DFT results

When AgGaSeS (space group I212121) is calculated with DFT-PBE, the volume of the unit cell is 381.3 Å³ and the number of formula units Z is 4.

We ran DFT-PBEsol on As2 Y3 (space group No. 166) and found that its conventional cell volume (hexagonal axes) is 403.4 Å³ and its number of formula units Z is 3.

We ran r2SCAN+rVV10 on Sb1 Se6 Y3 (space group No. 6) and found that its cell volume (20 atoms) is 573.2 Å³ and its volume per atom is 28.66 Å³.

When Fe1 In1 Pd6 (space group No. 123) is calculated with DFT-r2SCAN, the unit cell volume (8 atoms) is 121.4 Å³ and the volume per atom is 15.18 Å³.

We ran rSCAN on B3 BeS and found that its unit cell volume is 114.7 Å³ and its number of formula units Z is 4.

When InAl4PAs4 (space group Cm) is calculated with DFT-HSE06, the volume of the conventional unit cell (20 atoms) is 467.9 Å³ and the volume per atom is 23.40 Å³.

We ran DFT-r2SCAN on ZrAuZn (space group P-6m2) and found that its volume of the conventional unit cell (3 atoms) is 53.01 Å³ and its volume per atom is 17.67 Å³.

We ran PBE+D3 on C2 Pb1 Si1 (space group No. 186) and found that its volume of the unit cell is 115.3 Å³, its number of formula units Z is 2 and its volume per atom is 14.41 Å³.

We ran DFT-r2SCAN on In1 Mn1 (space group No. 191) and found that its conventional cell volume (6 atoms) is 127.9 Å³ and its volume per atom is 21.31 Å³.

We ran DFT-PBE on Al1 Cu1 (space group No. 221) and found that its volume of the conventional unit cell is 26.84 Å³ and its number of atoms in the cell is 2.

When Cs2AgRhCl6 (space group P-3m1) is calculated with DFT-PBEsol, the unit-cell volume is 285.9 Å³, the number of formula units Z is 1 and the volume per atom is 28.59 Å³.

We ran r2SCAN+rVV10 on Ag1 Se4 Zr2 (space group No. 227) and found that its unit cell volume is 1391 Å³ and its number of formula units Z is 8.

We ran HSEsol on Ge6 Mo1 Zr2 (space group No. 21) and found that its unit-cell volume (Z = 2) is 295.2 Å³ and its volume per atom is 16.40 Å³.

We ran r2SCAN+rVV10 on Na3Au3Sb2 (space group R-3m) and found that its unit cell volume (hexagonal axes, Z = 3) is 588.0 Å³.

We ran TPSS on rocksalt GaP and found that its unit cell volume is 135.3 Å³ and its number of formula units Z is 4.

We ran MACE-MPA-0 (machine-learned potential) on C2 S1 Ta3 (space group No. 194) and found that its cell volume is 152.4 Å³ and its number of formula units Z is 2.

When Al4 Co1 Ir1 Ni2 (space group No. 38) is calculated with PET-OMat-S (machine-learned potential), the conventional cell volume is 198.7 Å³ and the number of atoms in the cell is 16.

We ran DFT-r2SCAN on Ca2CmO4 (space group No. 55) and found that its volume of the conventional unit cell is 199.6 Å³ and its number of atoms in the cell is 14.

When Sc2Ge2Te5 (space group P-3m1) is calculated with DFT (LDA), the unit cell volume (9 atoms) is 244.2 Å³ and the volume per atom is 27.13 Å³.

When Al2 Cu1 Ir1 (space group No. 123) is calculated with PET-OMat-S (machine-learned potential), the conventional cell volume is 54.15 Å³ and the number of formula units Z is 1.

When Al3 In1 P2 Sb2 (space group No. 5) is calculated with DFT-PBEsol, the cell volume V (16 atoms) is 409.4 Å³.

When In2STe2 (space group Imm2) is calculated with DFT-HSE06, the cell volume (10 atoms) is 343.4 Å³.

We ran DFT-PBEsol on Cu1 Ga2 S2 Sb1 (space group No. 119) and found that its conventional cell volume is 258.7 Å³ and its number of atoms in the cell is 12.

We ran optB88-vdW on YGa3 (space group Pm-3m) and found that its volume of the unit cell (Z = 1) is 79.89 Å³.